Simulation summary

Ca4CdO5 [I4/m], carriers: electrons; PBEsol, with HSE06's band energies; acoustic phonons' share of the electrons' resistance, to the nearest 5%: 0.0 %; electrons' density-of-states mass on HSE06's bands: 0.41 mₑ
CsInO2 [R-3m, no. 166], carriers: electrons; PBEsol, with HSE06's band energies; acoustic phonons' share of the electrons' resistance, to the nearest 5%: 0.0 %; electrons' density-of-states mass on HSE06's bands: 0.30 mₑ